First-principles data

Q: What does r2SCAN+rVV10 give for orthorhombic NiAuTe (space group Pnma)?
A: The unit cell volume is 220.7 Å³ and the number of formula units Z is 4.

Q: What does rev-vdW-DF2 give for hexagonal GeC$_{11}$ (space group P$\bar{6}$m2)?
A: The conventional cell volume is 124.2 Å³, the number of atoms in the cell is 12 and the volume per atom is 10.35 Å³.